First-principles data

HSE06 run on tetragonal ordered CdGe0.5Si0.5P2 (I-4), Ge-on-Cd antisite defect (GeCd), 2a site at (0, 0, 0) finished: trap level Et − Ev (2+/+) = 0.94 eV, trap depth Ec − Et (2+/+) = 1.15 eV, trap level Et − Ev (+/0) = 1.18 eV, trap depth Ec − Et (+/0) = 0.91 eV
r2SCAN with HSE06 band edges run on orthorhombic ordered Cd0.5Zn0.5S (Pmc21), vacancy on the Cd sublattice (VCd) (remark: further charges may be stable) finished: trap level Et − Ev (−/2−) = 1.16 eV, trap depth Ec − Et (−/2−) = 1.46 eV
HSE06 run on monoclinic copper zinc gallium selenide (CuZnGaSe3) (Cm), N dopant on a Se site (NSe), 2a site at (0.16, 0, 0.42) finished: trap level Et − Ev (0/−) = 0.04 eV, trap depth Ec − Et (0/−) = 1.15 eV
r2SCAN with HSE06 band edges run on tetragonal LaBiCu2O2Se2 (P4mm), vacancy on the La sublattice (VLa) finished: trap level Et − Ev (0/−) = 0.01 eV, trap depth Ec − Et (0/−) = 1.00 eV, trap level Et − Ev (−/2−) = 0.04 eV, trap depth Ec − Et (−/2−) = 0.97 eV, trap level Et − Ev (2−/3−) = 0.09 eV, trap depth Ec − Et (2−/3−) = 0.92 eV
DD-RSH-CAM run on orthorhombic titanium tin oxide (TiSn7O16) (Immm), H at an interstitial site (H_i) (remark: further charges may be stable) finished: trap level Et − Ev (+/0) = 3.77 eV, trap depth Ec − Et (+/0) = 0.81 eV
HSE06 run on monoclinic ditantalum pentoxide (Ta2O5) (Cm), O self-interstitial (O_i) (remark: further charges may be stable) finished: trap level Et − Ev (3+/2+) = 0.70 eV, trap depth Ec − Et (3+/2+) = 3.94 eV, trap level Et − Ev (2+/2−) = 1.45 eV, trap depth Ec − Et (2+/2−) = 3.18 eV
r2SCAN with HSE06 band edges run on orthorhombic Hf3O3N2 (Cmcm), Cr dopant on a Hf site (CrHf), 8f site at (0, 0.14, 0.56) finished: trap level Et − Ev (+/0) = 1.18 eV, trap depth Ec − Et (+/0) = 3.40 eV, trap level Et − Ev (0/−) = 1.74 eV, trap depth Ec − Et (0/−) = 2.83 eV, trap level Et − Ev (−/2−) = 3.60 eV, trap depth Ec − Et (−/2−) = 0.98 eV
HSE06 run on monoclinic indium gallium zinc oxide (InGaZnO4) (P2/m), Sn-vacancy pair (SnGa–VIn), ordered alloy (remark: Sn_Ga–v_In(+2) can rearrange into a lower defect; the host may rearrange around Sn_Ga–v_In(+2); a lower state of Sn_Ga–v_In(+2) may be missing; the host may rearrange around Sn_Ga–v_In(+1); Sn_Ga–v_In can rearrange into a lower defect) finished: trap level Et − Ev (2+/+) = 0.58 eV, trap depth Ec − Et (2+/+) = 2.40 eV
r2SCAN+rVV10 with HSE06 band edges run on Na3NdSc2Te6 (C2/m), Sc vacancy (remark: further charges may be stable; 4f levels left out) finished: trap level Et − Ev (+/2−) = 0.46 eV, trap depth Ec − Et (+/2−) = 1.06 eV, trap level Et − Ev (2−/3−) = 0.62 eV, trap depth Ec − Et (2−/3−) = 0.90 eV
HSE06 run on tetragonal KNa2O(OH) (I4mm), Na self-interstitial (Na_i) finished: trap level Et − Ev (+/0) = 3.80 eV, trap depth Ec − Et (+/0) = 0.04 eV
HSE06 run on wurtzite GaN (P63mc), Ga vacancy finished: trap level Et − Ev (+/0) = 0.72 eV, trap depth Ec − Et (+/0) = 2.48 eV, trap level Et − Ev (0/−) = 1.42 eV, trap depth Ec − Et (0/−) = 1.78 eV, trap level Et − Ev (−/2−) = 1.83 eV, trap depth Ec − Et (−/2−) = 1.37 eV
r2SCAN run on non-crystalline HfSiO (atomic ratio Hf:Si:O = 16.7:16.7:66.7), electrons trapped by the film itself, arithmetic mean over sites (remark: the same calculation in HSE06 failed its lab check; a learned potential made the glass) finished: trap level Et − Ev (0/−) = 4.47 eV, trap level Et − Ev (−/2−) = 4.39 eV, trap level Et − Ev (0/2−) = 4.43 eV
r2SCAN+rVV10 with HSE06 band edges run on BaS2 (C2/c), As on S's site finished: trap level Et − Ev (+/0) = 0.58 eV, trap depth Ec − Et (+/0) = 2.12 eV, trap level Et − Ev (0/−) = 1.52 eV, trap depth Ec − Et (0/−) = 1.19 eV
r2SCAN+rVV10 with HSE06 band edges run on monoclinic As2SeS2 (P21/c), vacancy on the S sublattice (VS), Wyckoff position 4e at (0.37, 0.63, 0.38) (remark: further charges may be stable) finished: trap level Et − Ev (2+/0) = 0.44 eV, trap depth Ec − Et (2+/0) = 1.35 eV
HSE06 run on CdZn4Se5 (I-4m2), interstitial Zn (remark: further charges may be stable) finished: trap level Et − Ev (2+/0) = 1.91 eV, trap depth Ec − Et (2+/0) = 0.20 eV
r2SCAN+rVV10 with HSE06 band edges run on tetragonal silver cadmium aluminum telluride (AgCd2AlTe4) (I-42m), H at an interstitial site (H_i) finished: trap level Et − Ev (+/−) = 0.93 eV, trap depth Ec − Et (+/−) = 0.90 eV
r2SCAN+rVV10 with HSE06 band edges run on tetragonal ordered Mg0.25Hg0.25Zn0.5Se (I-42m), Li dopant on a Hg site (LiHg) (remark: further charges may be stable) finished: trap level Et − Ev (0/−) = 0.23 eV, trap depth Ec − Et (0/−) = 1.75 eV
HSE06 run on h-boron nitride (P63/mmc), C-C pair (CB–CN) finished: trap level Et − Ev (+/0) = 0.57 eV, trap depth Ec − Et (+/0) = 4.98 eV, trap level Et − Ev (0/−) = 5.33 eV, trap depth Ec − Et (0/−) = 0.22 eV
HSE06 run on trigonal strontium magnesium copper arsenide (Sr3Mg2Cu2As4) (P-3m1), H at an interstitial site (H_i) finished: trap level Et − Ev (0/−) = 0.02 eV, trap depth Ec − Et (0/−) = 0.98 eV
HSE06 run on Ba2YAlSe5 (P-1), Mg on Y's site finished: trap level Et − Ev (+/−) = 0.61 eV, trap depth Ec − Et (+/−) = 1.92 eV
HSE06 run on tetragonal gold aluminum telluride (AuAlTe2) (P42/m), vacancy on the Au sublattice (VAu) finished: trap level Et − Ev (+/0) = 0.84 eV, trap depth Ec − Et (+/0) = 1.58 eV, trap level Et − Ev (0/−) = 0.94 eV, trap depth Ec − Et (0/−) = 1.48 eV
HSE06 run on tetragonal SrCuSeF (P4/nmm), vacancy on the Se sublattice (VSe) finished: trap level Et − Ev (2+/0) = 0.45 eV, trap depth Ec − Et (2+/0) = 2.04 eV, trap level Et − Ev (0/−) = 2.44 eV, trap depth Ec − Et (0/−) = 0.05 eV
HSE06 run on orthorhombic strontium scandium sulfide (SrSc2S4) (Pnma), vacancy on the Sr sublattice (VSr) finished: trap level Et − Ev (2+/0) = 0.24 eV, trap depth Ec − Et (2+/0) = 2.09 eV, trap level Et − Ev (0/2−) = 0.60 eV, trap depth Ec − Et (0/2−) = 1.73 eV
PBE0 run on HfZrO4 (Pc), La on Hf's site next to Y on Hf's site, an ordered alloy (remark: the host may rearrange around La_Hf–Y_Hf(+1)) finished: trap level Et − Ev (+/0) = 1.00 eV